Simulation summary

tetragonal GaPBr₄Cl₄ in I-4; r2SCAN+rVV10; total magnetic moment per atom 0.00 μ_B/atom
cubic Laves phase GdIr₂; r2SCAN; total magnetic moment per atom 2.34 μ_B/atom; vs observed: saturation moment per atom = 2.28 μB (cubic Laves)
rhombohedral SnSbSe₂Cl in R3m; r2SCAN+rVV10; total magnetic moment per atom 0.00 μ_B/atom
Li2Cd2AsI3 in P-4m2; r2SCAN+rVV10; total magnetic moment per atom 0.00 μ_B/atom
hexagonal RbBaAs in P6₃/mmc; r2SCAN; total magnetic moment per atom 0.00 μ_B/atom
SrCu2O4 in Ibam; r2SCAN; total magnetic moment per atom 0.00 μ_B/atom
trigonal CaVSbO₆ in P3; r2SCAN; total magnetic moment per atom 0.00 μ_B/atom
orthorhombic Zr₃TcOs₂ in Cmcm; r2SCAN (remark: the magnetic order is undecided); total magnetic moment per atom 0.05 μ_B/atom
triclinic BeVO₂(PO₄) in P1; LDA; total magnetic moment per atom 0.00 μ_B/atom
rhombohedral Co₃In₂S₂ in R-3m; PBE; total magnetic moment per atom 0.07 μ_B/atom
trigonal AgNiF₃ in P-31m; r2SCAN+U; total magnetic moment per atom 0.00 μ_B/atom
orthorhombic Ag₅Ga₅Te₆S₄ in C222; r2SCAN+rVV10; total magnetic moment per atom 0.00 μ_B/atom
AlCrF5 in C2/c; r2SCAN+rVV10 (remark: the magnetic order is undecided); total magnetic moment per atom 0.57 μ_B/atom
Rb2SrWO5 in Cmcm; PBEsol; total magnetic moment per atom 0.00 μ_B/atom
cubic Ra₂AcTaO₆ in Fm-3m; HSE06; total magnetic moment per atom 0.00 μ_B/atom
orthorhombic K₃Bi₂O₂F₅ in Cmc2₁; r2SCAN; total magnetic moment per atom 0.00 μ_B/atom